{"formula": "Na2SiH6", "sg": "P-3m1", "xc": "DFT (r2SCAN)", "unit cell volume (Z = 1) [Å³]": 84.60}
{"formula": "P4Se5", "sg": "P21", "xc": "r²SCAN+rVV10", "volume of the unit cell (18 atoms) [Å³]": 477.0}
{"formula": "Sc6Ge2PTe3", "sg": "C2/m", "xc": "DFT (PBEsol)", "volume of the unit cell (Z = 2) [Å³]": 527.4}
{"formula": "nickel ruthenium silicide Ni7RuSi12", "sg": "C222", "xc": "DFT (PBEsol)", "cell volume V (40 atoms) [Å³]": 506.0, "volume per atom [Å³]": 12.65}